Simulation summary

Task: estimate the r2SCAN+rVV10 result for KPrTe₂ in R-3m.
Answer: maximum phonon frequency 168 cm^-1, maximum longitudinal phonon frequency at the Gamma point 168 cm^-1, phonon band center 98 cm^-1, θD (from mean phonon frequency) 188 K, maximum phonon gap 0 cm^-1 and zero-point energy 18.3 meV per atom

Q: What does DFT (r2SCAN) give for FeTa₃S₆ in P6₃22?
A: The maximum phonon frequency is 395 cm^-1, the phonon band center is 246 cm^-1, the θD (from mean phonon frequency) is 472 K, the maximum phonon gap is 86 cm^-1, the zero-point energy is 45.8 meV per atom and the constant-volume specific heat (Cv, 298 K) is 0.276 J g⁻¹ K⁻¹.

Task: estimate the r2SCAN+U result for monoclinic nickel tungsten oxide.
Answer: maximum phonon frequency 904 cm^-1, maximum longitudinal phonon frequency at the Gamma point 898 cm^-1, phonon band center 394 cm^-1, θD (from mean phonon frequency) 755 K, maximum phonon gap 0 cm^-1 and zero-point energy 73.2 meV per atom

Task: estimate the DFT (r2SCAN) result for Au₃O₄ in P2₁/c (remark: may be too low, without LO-TO splitting).
Answer: maximum phonon frequency 584 cm^-1